[DFT-r2SCAN] Hf2TiN2 (C2/m): unscreened plasma energy of the conduction electrons = 3.38 eV, minimum principal-axis bare plasma energy ħω_p,min = 2.54 eV, energy of the lowest plasmon mode = 18.60 eV, Q_LSP (−ε′/ε″) at 633 nm = 0.00, solar absorptance α_s (opaque) = 46 %, visible light transmittance of a 10 nm film = 28 %
[DFT-PBEsol] ZnMgO2 (P4/mmm), SL with (m, n) = (3, 3): ρ = 5.293 g cm⁻³, avg. NN distance r_NN = 2.107 Å, a-axis length = 2.999 Å, length of lattice vector c = 12.73 Å, Mg–neighbour distance averaged over the 6 closest atoms = 2.115 Å, Zn–neighbour distance averaged over the 6 closest atoms = 2.127 Å
[r2SCAN+rVV10] C9H9N5O3 (Cc): stiffness coefficient c46 = -0.6 GPa
[DFT-r2SCAN] WCePbO6 (P-31c): energy above the hull (EAH) = 132 meV per atom, energy of cohesion = 6.03 eV/atom, ρ = 7.46 g cm⁻³, energy of formation including the spin-orbit interaction = -2.453 eV/atom
[r2SCAN with spin–orbit coupling] Rb3Cs2F5 (C2/m): valence-band spin splitting Δ_v = 0.00 meV, VB spin-splitting coefficient α = 0.00 eV Å, spin splitting Δ_CB = 0.00 meV, coefficient α of the linear-in-k spin splitting in the conduction band = 0.00 eV Å
[DFT-r2SCAN] 3R-calcium digermanide (R-3m): Drude plasma frequency = 1.9 eV, ⟨v_F²⟩^(1/2) = 0.44 ×10⁶ m/s, sum of the spin-up and spin-down DOS at the Fermi energy = 0.16 per eV per atom, electron-phonon coupling strength = 0.12, transport electron-phonon coupling constant = 0.19, λ_tr-weighted median phonon energy = 14 meV
[r2SCAN with HSE06 band edges] ZnCd2O3 (Imm2), missing O atom (V(O)), 2b site (0, 0.5, 0.72), under growth conditions most favorable to the defect (remark: further charges may be stable): defect formation energy at the valence band maximum (q = +2) = -1.89 eV, defect formation energy at the valence band maximum (q = +1) = -0.68 eV, defect formation energy at the valence band maximum (q = 0) = 0.50 eV
[DFT-r2SCAN] CaScGa3 (Cmcm): Im ε_inter at ħω = 3 eV = 12, Im ε_inter at ħω = 5 eV = 8.2
[r2SCAN with HSE06 band edges] In2Sc4O9 (P-3c1), Sc-on-In antisite (Sc(In)), growth conditions most conducive to defect formation (remark: further charges may be stable): defect formation energy at the valence band maximum (q = 0) = -0.07 eV
[r2SCAN with spin–orbit coupling] magnesium selenide (R3m), p-type transport: S at carrier concentration 1e+18 cm⁻³ and T = 600 K = 686 uV/K, S at carrier concentration 1e+19 cm⁻³ and T = 600 K = 488 uV/K, S at carrier concentration 1e+20 cm⁻³ and T = 600 K = 293 uV/K, S at carrier concentration 1e+21 cm⁻³ and T = 600 K = 120 uV/K
[DFT-r2SCAN] Zn9Au4Ag2 (P-3m1): unscreened plasma energy of the conduction electrons = 7.18 eV, minimum principal-axis bare plasma energy ħω_p,min = 5.09 eV, energy of the lowest plasmon mode = 11.12 eV, Q_LSP (−ε′/ε″) at 633 nm = 0.81, solar absorptance α_s (opaque) = 24 %, visible light transmittance of a 10 nm film = 18 %
[r2SCAN shifted to the HSE06 gap] Ag3Sc3TiSe8 (R-3m): ordinary index n_o at 589 nm (E ⊥ c) = 3.82, RI at 589 nm (along c) = 3.58
[optB88-vdW] CoFe (Pnma) (remark: doubtful: it includes the strain energy of another functional's geometry): formation enthalpy = 0.1 eV/atom
[r2SCANh] LaCsTe4 (P4/nbm): magnetic moment = 0.0 μ_B/atom
[DFT-r2SCAN] LuCuSeS (P3m1): energy above the hull (EAH) = 8 meV per atom, energy of cohesion = 4.88 eV/atom, ρ = 6.92 g cm⁻³
[BEEF-vdW] Ga4NiCa (Pmma) (remark: doubtful: it includes the strain energy of another functional's geometry): formation enthalpy = -0.4 eV/atom